Formula, Symmetry, Case, Method, Result
B2NP, P-4m2, -, r2SCAN, electron effective mass 0.31 m₀
GaSe, P-6m2, "sheet, 2 layers", PET-MAD-S 1.6+D3(BJ) (machine-learned potential), cleavage energy 0.31 J/m2
"h-BN strained by (+2, +2)% with C substituting for B at (-1,-1) and (-1,-2) and for N at (-1,-2) and (0,0)", -, -, ΔSCF with r2SCAN, triplet-state energy 1.05 eV
TlCa3F4, P4/mmm, -, PBE, magnetization M 0.00 Bohr magnetons per atom
LuAgOSe, P4bm, -, HSE06, calculated Eg (direct) 2.24 eV
AgZnAl, Pnma, -, "a learned potential, quasi-harmonic to first order, on a structure that the potential relaxed and DFT didn't", "MLIP-predicted CLTE at T = 300 K, averaged over the three axes 22.6 ppm/°C; average Grüneisen parameter at 300 K from a machine-learning potential 2.39; αV KT (300 K, ML potential) 5.96 MPa/K; MLIP-predicted coefficient of thermal expansion αa at 300 K 14.0 ppm/°C; linear thermal expansion coefficient along the b axis at 300 K from a machine-learned potential 36.6 ppm/°C; MLIP-predicted c-axis CTE at 300 K 17.2 ppm/°C"
NaLiY2O4, C2, -, r2SCAN, crystallographic density Dx 4.29 g/cc; atomisation energy per atom 5.87 eV per atom
Cd2TeI2, P3m1, -, r2SCAN+rVV10, volume 35.5 Å^3/atom